DFT results

Formula & Space group & Method & Result \\
\hline
ZrCo$_4$Ni & F$\bar{4}$3m & DFT-r2SCAN & volume of the conventional unit cell 301.2 Å³; number of atoms in the cell 24; volume per atom 12.55 Å³ \\
KCoTe$_2$ & R3m & PET-OMat-S (machine-learned potential) & cell volume (hexagonal axes, 12 atoms) 322.9 Å³; volume per atom 26.91 Å³ \\
Li$_3$Ni$_3$O$_3$F$_5$ & Cm & r2SCAN+U & volume of the unit cell (28 atoms) 279.4 Å³ \\
Li6PCl3 & P3m1 & DFT-PBE & unit-cell volume (10 atoms) 191.7 Å³ \\
In2S3 & R-3m & PBE+D3(BJ) & unit cell volume (hexagonal axes) 331.4 Å³; number of formula units Z 3 \\
Hf$_2$ZrVN$_4$ & P3m1 & mBEEF & unit cell volume 86.45 Å³; number of atoms in the cell 8 \\
BaNd$_2$Ir$_2$H$_{12}$Te & P2$_1$/m & DFT-r2SCAN & conventional cell volume 455.4 Å³; number of formula units Z 2 \\
Yb$_4$Hf$_3$O$_{12}$ & P$\bar{1}$ & DFT-r2SCAN & unit cell volume (19 atoms) 241.5 Å³; volume per atom 12.71 Å³ \\
WMo2VS3O5 & Cm & PBE+D3(BJ) & volume of the conventional unit cell (Z = 2) 330.8 Å³ \\
fluorite ZrO$_2$ & - & DFT-r2SCAN & unit cell volume 131.8 Å³; number of formula units Z 4 \\
Ta$_4$Ag$_7$Al$_{29}$ & P4/mmm & DFT-r2SCAN & unit cell volume 647.2 Å³; number of atoms in the cell 40 \\
In$_5$P$_2$As$_2$Sb & Imm2 & GFN1-xTB (tight binding) & unit cell volume 569.2 Å³; number of atoms in the cell 20; volume per atom 28.46 Å³ \\
RbHgCl$_3$ & P6$_3$/mmc & DFT-r2SCAN & cell volume V 300.0 Å³; number of formula units Z 2; volume per atom 30.00 Å³ \\
C16H13Cl & P-1 & r2SCAN+rVV10 & cell volume V (60 atoms) 583.2 Å³ \\
CaHfN$_2$ & R$\bar{3}$m & DFT-r2SCAN & unit cell volume (hexagonal axes, 12 atoms) 156.0 Å³; volume per atom 13.00 Å³ \\
BaLaZn$_2$Sn$_2$ & P$\bar{3}$m1 & DFT-HSE06 & unit cell volume (Z = 1) 174.5 Å³; volume per atom 29.09 Å³ \\